Simulation summary

DFT-PBE gives α-aluminum fluoride a unit cell volume (hexagonal axes) of 279.8 Å³ and a number of formula units Z of 6.
DFT (LDA) predicts that alpha-quartz GeO2 (P3221) has a unit cell volume (Z = 3) of 115.0 Å³ and a volume per atom of 12.78 Å³.
DFT-r2SCAN predicts that MgGa<sub>2</sub>Se<sub>4</sub> (magnesium gallium selenide) (P-42m) has a unit cell volume (Z = 1) of 177.8 Å³.
SevenNet-0 (machine-learned potential) predicts that Mg<sub>4</sub>PtCu<sub>3</sub> intermetallic (P4/mmm) has a unit cell volume (8 atoms) of 125.7 Å³ and a volume per atom of 15.71 Å³.
DFT-r2SCAN predicts that the magnesium zinc sulfide Mg<sub>3</sub>ZnS<sub>4</sub> (Pmn2<sub>1</sub>) has a unit cell volume of 349.3 Å³ and a number of formula units Z of 2.
DFT-r2SCAN predicts that chromatite (calcium chromate) has a unit cell volume of 330.9 Å³ and a number of atoms in the cell of 24.
PET-OMat-S (machine-learned potential) predicts that Nb8Ru (I4/mmm) has a unit cell volume (Z = 2) of 319.5 Å³.
DFT-r2SCAN gives SrLu2O4 (Fd-3m) a unit cell volume of 887.0 Å³ and a number of atoms in the cell of 56.
PET-MAD-S 1.6 (machine-learned potential) gives the nickel indium tin sulfide Ni<sub>3</sub>InSnS<sub>2</sub> (R-3m) a unit cell volume (hexagonal axes) of 338.7 Å³ and a number of formula units Z of 3.
DFT-PBEsol predicts that the niobium vanadium nitride Nb<sub>3</sub>VN<sub>4</sub> (P-6m2) has a unit cell volume of 79.50 Å³ and a number of formula units Z of 1.
DFT-PBEsol gives Heusler NbCo<sub>2</sub>Sn a unit cell volume of 225.4 Å³, a number of atoms in the cell of 16 and a volume per atom of 14.09 Å³.
DFT-HSE06 gives PrBO3 (P21/m) a unit cell volume (Z = 2) of 125.2 Å³.
r2SCAN+SOC gives Sr<sub>2</sub>OsGa intermetallic (R3m) a unit cell volume (hexagonal axes, Z = 3) of 399.1 Å³.
PET-OMat-S (machine-learned potential) predicts that In<sub>6</sub>As<sub>5</sub>Sb (P-4m2) has a unit cell volume (12 atoms) of 369.2 Å³.
DFT (LDA) gives the magnesium cadmium sulfide MgCdS<sub>2</sub> (P4/mmm) a unit cell volume of 73.39 Å³, a number of formula units Z of 1 and a volume per atom of 18.35 Å³.
PET-OMat-S (machine-learned potential) gives Cd3Hg5S6Se2 (P3m1) a unit cell volume of 441.5 Å³ and a number of formula units Z of 1.